Computed values

Crystal	Symmetry	Functional	Cell volume per atom [Å3/atom]
Zr3Ge	I-4	r²SCAN	21.2
Rb3Ce2SnS6	C2/m	r2SCAN+rVV10	28.8